## ZnRhTeO₆ (space group P3̄1c, No. 163)
r²SCAN results
mean Bader basin volume V_Bader of Zn: 9.2 Å3
mean Bader basin volume V_Bader of Rh: 10.8 Å3
mean Bader basin volume V_Bader of Te: 8.8 Å3
mean Bader basin volume V_Bader of O: 11.9 Å3

## K₂Na₄Be₂O₅ (space group P4₂/mnm, No. 136)
r²SCAN results
mean Bader basin volume V_Bader of K: 19.2 Å3
mean Bader basin volume V_Bader of Na: 8.6 Å3
mean Bader basin volume V_Bader of Be: 1.7 Å3
mean Bader basin volume V_Bader of O: 19.6 Å3

## Ni8Si2P (space group Immm)
r²SCAN results
mean Bader basin volume V_Bader of Ni: 10.6 Å3
mean Bader basin volume V_Bader of Si: 10.3 Å3
mean Bader basin volume V_Bader of P: 12.6 Å3

## TiTa₂O₆ (space group C2/m, No. 12)
r2SCAN+U results
mean Bader basin volume V_Bader of Ti: 8.0 Å3
mean Bader basin volume V_Bader of Ta: 9.7 Å3
mean Bader basin volume V_Bader of O: 12.7 Å3

## HfNiZn5 (space group P4/mmm)
r²SCAN results
mean Bader basin volume V_Bader of Hf: 14.6 Å3
mean Bader basin volume V_Bader of Ni: 14.1 Å3
mean Bader basin volume V_Bader of Zn: 15.7 Å3

## Mg₇Au₂ (space group P3̄m1, No. 164)
r²SCAN results
mean Bader basin volume V_Bader of Au: 47.8 Å3

## Ba3SrAu4 (space group Im-3m)
r²SCAN results
mean Bader basin volume V_Bader of Ba: 26.9 Å3
mean Bader basin volume V_Bader of Sr: 20.8 Å3
mean Bader basin volume V_Bader of Au: 36.2 Å3

## Ti9Ni2Ru18B8 (space group P4/mbm)
r²SCAN results
mean Bader basin volume V_Bader of Ti: 9.2 Å3
mean Bader basin volume V_Bader of Ni: 10.9 Å3
mean Bader basin volume V_Bader of Ru: 16.2 Å3
mean Bader basin volume V_Bader of B: 7.3 Å3

## MnCr₂VTe₆ (space group R3, No. 146)
r2SCAN+rVV10 results
mean Bader basin volume V_Bader of Mn: 12.9 Å3
mean Bader basin volume V_Bader of Cr: 12.5 Å3
mean Bader basin volume V_Bader of V: 12.3 Å3
mean Bader basin volume V_Bader of Te: 34.0 Å3

## MoNi₂Pt (space group Pnma, No. 62)
r²SCAN results
mean Bader basin volume V_Bader of Mo: 12.5 Å3
mean Bader basin volume V_Bader of Ni: 10.7 Å3
mean Bader basin volume V_Bader of Pt: 17.4 Å3

## Ba₂IrPdZn₆ (space group Fm3̄m, No. 225)
r²SCAN results
mean Bader basin volume V_Bader of Ba: 28.0 Å3
mean Bader basin volume V_Bader of Ir: 26.8 Å3
mean Bader basin volume V_Bader of Pd: 23.4 Å3
mean Bader basin volume V_Bader of Zn: 21.0 Å3

## Ca3Rh4Al12 (space group P63/mmc)
r²SCAN results
mean Bader basin volume V_Bader of Ca: 13.4 Å3
mean Bader basin volume V_Bader of Rh: 35.7 Å3
mean Bader basin volume V_Bader of Al: 11.4 Å3

## Cr(PO4)(OH) (space group P-1)
r2SCAN+U results
mean Bader basin volume V_Bader of Cr: 6.8 Å3
mean Bader basin volume V_Bader of H: 1.9 Å3
mean Bader basin volume V_Bader of P: 2.7 Å3
mean Bader basin volume V_Bader of O: 14.1 Å3

## CsRb₂Tl₃Br₆ (space group C2/m, No. 12)
r2SCAN+rVV10 results
mean Bader basin volume V_Bader of Cs: 39.2 Å3
mean Bader basin volume V_Bader of Rb: 29.6 Å3
mean Bader basin volume V_Bader of Tl: 34.1 Å3
mean Bader basin volume V_Bader of Br: 44.0 Å3

## Ti₂Co₃Ge (space group P6₃/mmc, No. 194)
r²SCAN results
mean Bader basin volume V_Bader of Ti: 10.1 Å3
mean Bader basin volume V_Bader of Co: 13.4 Å3
mean Bader basin volume V_Bader of Ge: 14.8 Å3

## Nb₃Ru (space group P4/mmm, No. 123)
r²SCAN results
mean Bader basin volume V_Bader of Nb: 15.5 Å3
mean Bader basin volume V_Bader of Ru: 20.2 Å3